First-principles data

## MoMnO4 (Cmmm)
SevenNet-0 (machine-learned potential) results
remark: doubtful: it relaxed to a cell whose proportions differ from the given one's by over 8%
cell volume: 143.3 Å³
number of atoms in the cell: 12
volume per atom: 11.95 Å³

## Cs2NiSb2 (Cmcm, No. 63)
r2SCAN+rVV10 results
cell volume: 729.6 Å³
number of formula units Z: 4
volume per atom: 36.48 Å³

## Na2BaSnS4 (I-42m, No. 121)
r2SCAN+rVV10 results
cell volume: 417.8 Å³
number of formula units Z: 2

## CsGaC2S6 (R-3, No. 148)
PBEsol results
cell volume (hexagonal axes): 725.1 Å³
number of formula units Z: 3
volume per atom: 24.17 Å³

## Mg4GaPb (P4/mmm, No. 123)
PET-OMat-S (machine-learned potential) results
cell volume (6 atoms): 150.9 Å³

## monoclinic InTaO4
vdW-DF3-opt2 results
cell volume: 146.5 Å³
number of atoms in the cell: 12

## AgGaS2 (P3m1, No. 156)
LDA results
cell volume (4 atoms): 71.21 Å³
volume per atom: 17.80 Å³

## YBiRu2O7 (Imma, No. 74)
r2SCAN results
cell volume (44 atoms): 538.1 Å³

## MoRu3 (P-6m2, No. 187)
r2SCAN results
cell volume: 56.09 Å³
number of atoms in the cell: 4
volume per atom: 14.02 Å³

## CoZn (Pmma, No. 51)
r2SCAN results
cell volume: 48.04 Å³
number of formula units Z: 2
volume per atom: 12.01 Å³

## Cu4SO3 (I-42m)
r2SCAN results
cell volume: 197.0 Å³
number of formula units Z: 2
volume per atom: 12.31 Å³

## YPdGe2 (Immm)
r2SCAN results
cell volume (Z = 8): 617.3 Å³

## InGa2Al10Sb11As2 (C2)
r2SCAN results
cell volume (Z = 2): 1489 Å³

## PtIn6Ge2O9 (Fm-3m, No. 225)
r2SCAN+rVV10 results
cell volume: 1020 Å³
number of atoms in the cell: 72

## ZnAs2Te (R3m, No. 160)
SCAN+rVV10 results
cell volume (hexagonal axes, 12 atoms): 295.0 Å³

## Ta2VN3 (P-6m2, No. 187)
PBEsol results
cell volume: 59.66 Å³
number of atoms in the cell: 6
volume per atom: 9.944 Å³

## SrB7C2N4H3 (P1, No. 1)
HSE06 results
cell volume: 184.4 Å³
number of formula units Z: 1

## Ta5S2 (I4/mmm, No. 139)
r2SCAN+rVV10 results
cell volume (Z = 2): 237.7 Å³

## ordered PbSi0.25Ge0.75 (P3m1, No. 156)
r2SCAN results
cell volume (8 atoms): 250.7 Å³
volume per atom: 31.34 Å³

## Zr2PdPt3Al2 (P3m1, No. 156)
OFR2 results
cell volume (Z = 1): 135.3 Å³

## HfMoCN (P3m1, No. 156)
PBEsol results
cell volume (4 atoms): 43.90 Å³

## Mo2O2Br7Cl (P1)
HSE06+D3(BJ) results
cell volume: 301.8 Å³
number of atoms in the cell: 12

## AgPt2Cu (Pmmm, No. 47)
EAM (force field) results
cell volume (4 atoms): 56.69 Å³
volume per atom: 14.17 Å³

## Zr4C3O (R-3m)
r2SCAN+D3(BJ)-ATM results
cell volume (hexagonal axes): 307.8 Å³
number of atoms in the cell: 24
volume per atom: 12.83 Å³